Computed values

Ba1 Bi1 S3 [P2<sub>1</sub>2<sub>1</sub>2<sub>1</sub>] by hybrid DFT (HSE06) → calculated direct gap E<sub>g</sub>^dir 1.92 eV, calculated energy gap including spin-orbit interaction 1.15 eV, calculated spin-orbit-corrected direct band-gap energy 1.63 eV
germanium ditelluride [I-42d] by r²SCAN+rVV10 → calculated direct gap E<sub>g</sub>^dir 1.17 eV, calculated energy gap including spin-orbit interaction 0.23 eV [measured: GeTe2 (phase not stated): optical gap = 0.81 eV (film, annealed at 120 °C, partly crystallised, Tauc plot)]
Bi3Mg2Sb3O14 [R-3m] by hybrid DFT (HSE06) → calculated direct gap E<sub>g</sub>^dir 4.18 eV, calculated energy gap including spin-orbit interaction 3.51 eV, calculated spin-orbit-corrected direct band-gap energy 3.64 eV
Br5 Ga1 Ge1 [Cc] by r²SCAN+rVV10 → calculated direct gap E<sub>g</sub>^dir 2.64 eV
InPO4 [I-4] by DFT (r2SCAN) → calculated direct gap E<sub>g</sub>^dir 4.46 eV
Nb1 S1 Se1 [P6<sub>3</sub>mc] by hybrid DFT (HSE06) → calculated direct gap E<sub>g</sub>^dir 0.64 eV
Cr2 Ge1 S6 Tl2 [C2/m] by hybrid DFT (HSE06) → calculated direct gap E<sub>g</sub>^dir 1.49 eV, calculated energy gap including spin-orbit interaction 1.33 eV
Al1 Ga1 S3 [P2<sub>1</sub>/m] by hybrid DFT (HSE06) → calculated direct gap E<sub>g</sub>^dir 3.07 eV, calculated energy gap including spin-orbit interaction 2.68 eV
Ca1 F6 Hf1 [Cmme] by DFT (r2SCAN) → calculated direct gap E<sub>g</sub>^dir 7.94 eV, calculated energy gap including spin-orbit interaction 7.90 eV
Fr2MnF5 [P4/mmm] by r²SCAN+U → calculated direct gap E<sub>g</sub>^dir 2.33 eV, calculated energy gap including spin-orbit interaction 2.34 eV
BaZn3V2O8(OH)2 [R-3m] by GW (G0W0@r²SCAN) → calculated direct gap E<sub>g</sub>^dir 5.65 eV, Z(VBM) 0.77, QP renormalization factor Z<sub>CBM</sub> 0.75, calculated energy gap including spin-orbit interaction 5.43 eV, calculated spin-orbit-corrected direct band-gap energy 5.64 eV
RbK2H3 [P-3m1] by hybrid DFT (HSE06) → calculated direct gap E<sub>g</sub>^dir 4.23 eV, calculated energy gap including spin-orbit interaction 4.23 eV
Ge1 Si1 Te3 [P-1] by hybrid DFT (HSE06) → calculated direct gap E<sub>g</sub>^dir 1.67 eV
Cl7 Te1 Zr3 [P3m1] by hybrid DFT (HSE06) → calculated direct gap E<sub>g</sub>^dir 1.29 eV, calculated energy gap including spin-orbit interaction 1.16 eV
Ag1 Ga1 S1 Te1 [I2<sub>1</sub>2<sub>1</sub>2<sub>1</sub>] by hybrid DFT (HSE06) → calculated direct gap E<sub>g</sub>^dir 1.62 eV, calculated energy gap including spin-orbit interaction 1.51 eV, calculated spin-orbit-corrected direct band-gap energy 1.51 eV
cubic aluminum monophosphide by GW (G0W0@r²SCAN) → calculated direct gap E<sub>g</sub>^dir 4.49 eV, Z(VBM) 0.77, QP renormalization factor Z<sub>CBM</sub> 0.80 [measured: smallest direct gap = 3.62 eV (zincblende, 300 K, excitonic gap, photoluminescence)]
Cs1 Na2 O4 Tc1 [I-42m] by hybrid DFT (HSE06) → calculated direct gap E<sub>g</sub>^dir 2.94 eV
NaCaGeBr5 [C2/c] by r²SCAN+rVV10 → calculated direct gap E<sub>g</sub>^dir 3.53 eV
Au3 In1 O6 [R-3] by hybrid DFT (HSE06) → calculated direct gap E<sub>g</sub>^dir 0.82 eV
Li3 Mn3 O10 Ti2 [P-1] by hybrid DFT (HSE06) → calculated direct gap E<sub>g</sub>^dir 2.95 eV
ordered Rb<sub>1.5</sub>Na<sub>0.5</sub>CrO<sub>4</sub> [P-3m1] by DFT (r2SCAN) → calculated direct gap E<sub>g</sub>^dir 3.36 eV
YAG (Y3Al5O12) [Ia-3d] by r²SCAN0 → calculated direct gap E<sub>g</sub>^dir 7.39 eV [measured: band gap = 6.6 eV (garnet)]
K2Cu3RuF12 [C2] by hybrid DFT (HSE06) → calculated direct gap E<sub>g</sub>^dir 2.57 eV
Ag2 Cd1 S2 Se2 Si1 [C2] by hybrid DFT (HSE06) → calculated direct gap E<sub>g</sub>^dir 1.86 eV
C<sub>12</sub>H<sub>12</sub>CoN<sub>10</sub>O<sub>2</sub> [Aea2] by hybrid DFT (HSE06) → calculated direct gap E<sub>g</sub>^dir 3.92 eV
YbNiO<sub>3</sub> perovskite [P2<sub>1</sub>/c] by r²SCAN+U → calculated direct gap E<sub>g</sub>^dir 0.29 eV, calculated energy gap including spin-orbit interaction 0.27 eV
As1 Fe1 O3 [Pnma] by hybrid DFT (HSE06) → calculated direct gap E<sub>g</sub>^dir 1.76 eV, mass density 5.49 g/cm^3, decomposition energy (negative if stable) 169 meV atom⁻¹
Ge5 Mg1 Ni4 Ti4 Zn1 [R3m] by hybrid DFT (HSE06) → calculated direct gap E<sub>g</sub>^dir 1.15 eV, mass density 6.33 g/cm^3, decomposition energy (negative if stable) 53 meV atom⁻¹
BeMnAl2O6 [I41/amd] by hybrid DFT (HSE06) → calculated direct gap E<sub>g</sub>^dir 3.20 eV, mass density 4.00 g/cm^3, decomposition energy (negative if stable) 101 meV atom⁻¹
zircon-type yttrium orthoarsenate [I4<sub>1</sub>/amd] by hybrid DFT (HSE06) → calculated direct gap E<sub>g</sub>^dir 6.11 eV, calculated energy gap including spin-orbit interaction 6.11 eV
Hf1 Nb1 O4 [Cmmm] by DFT (r2SCAN) → calculated direct gap E<sub>g</sub>^dir 0.45 eV, calculated energy gap including spin-orbit interaction 0.27 eV
C4 I5 K4 Pt2 Rb5 [C2] by hybrid DFT (HSE06) → calculated direct gap E<sub>g</sub>^dir 1.58 eV